DFT results

Within r2SCAN, Al₆Ga₂Ir in P6̄2m is found to have an Ir 5d PDOS per atom integrated over occupied states of 8.2, an occupied Ir 5d band centre relative to EF of -3.71 eV, a Ga 4s PDOS per atom integrated over occupied states of 1.0, an occupied Ga 4s band centre relative to EF of -6.53 eV, a Ga 4p PDOS per atom integrated over occupied states of 2.4 and an occupied Ga 4p band centre relative to EF of -3.48 eV.
Within r2SCAN+rVV10, Cu₂CaCs₂Cl₆ in C2/m is found to have a Cs 5p PDOS per atom integrated over occupied states of 6.0, an occupied Cs 5p band center relative to the valence band maximum of -8.08 eV, a Cu 3d PDOS per atom integrated over occupied states of 9.8, an occupied Cu 3d band center relative to the valence band maximum of -0.81 eV, a Cl 3p PDOS per atom integrated over occupied states of 5.7 and an occupied Cl 3p band center relative to the valence band maximum of -3.56 eV.
Within r2SCAN+rVV10, C₁₅H₁₃HgNOS₂ in Cc is found to have a N 2p PDOS per atom integrated over occupied states of 3.5, an occupied N 2p band center relative to the valence band maximum of -4.38 eV, a H 1s PDOS per atom integrated over occupied states of 0.7, an occupied H 1s band center relative to the valence band maximum of -6.21 eV, a Hg 5d PDOS per atom integrated over occupied states of 9.8 and an occupied Hg 5d band center relative to the valence band maximum of -6.14 eV.
M'-type lutetium tantalate was studied in r2SCAN, where its O 2p PDOS per atom integrated over occupied states equals 4.9 and its occupied O 2p band center relative to the valence band maximum equals -2.23 eV.